{"compound": "tetragonal PbTiO3", "space_group": "P4mm", "method": "PBE+D3", "unit-cell volume (Z = 1) [Å³]": 65.35}
{"compound": "orthorhombic La3Au2", "space_group": "Fmmm, orthorhombic", "method": "BEEF-vdW", "unit cell volume [Å³]": 594.6, "number of formula units Z": 4}
{"compound": "Na3Bi2", "space_group": "C2/c", "method": "SevenNet-l3i5 (machine-learned potential)", "unit cell volume [Å³]": 634.6, "number of atoms in the cell": 20}
{"compound": "orthorhombic nickel monosilicide", "space_group": "Pmmn, orthorhombic", "method": "RPBE", "cell volume [Å³]": 47.85, "number of atoms in the cell": 4}
{"compound": "cubic SnSi7", "space_group": "P-43m, cubic", "method": "PET-OMAD-S (machine-learned potential)", "unit-cell volume [Å³]": 172.5, "number of formula units Z": 1}
{"compound": "LuBiO4", "space_group": "I41/a", "method": "r2SCAN", "conventional cell volume [Å³]": 305.0, "number of formula units Z": 4}
{"compound": "NaAgAs", "space_group": "P63/mmc", "method": "PBE", "unit cell volume [Å³]": 120.6, "number of formula units Z": 2}
{"compound": "InGaS3", "space_group": "P61", "method": "PET-OMAD-S (machine-learned potential)", "cell volume (30 atoms) [Å³]": 699.6, "volume per atom [Å³]": 23.32}
{"compound": "orthorhombic Y2ZrN", "space_group": "Immm, orthorhombic", "method": "r2SCAN", "cell volume V (Z = 2) [Å³]": 178.8}
{"compound": "hcp scandium", "method": "PBE", "cell volume [Å³]": 49.30, "number of atoms in the cell": 2, "volume per atom [Å³]": 24.65}
{"compound": "rhombohedral Ba2AgCuAl6", "space_group": "R-3m, rhombohedral", "method": "PBEsol", "unit cell volume (hexagonal axes) [Å³]": 689.9, "number of atoms in the cell": 30}
{"compound": "monoclinic manganic hydroxide", "space_group": "Cc, monoclinic", "method": "r²SCAN+U+rVV10", "volume of the unit cell (Z = 4) [Å³]": 206.4}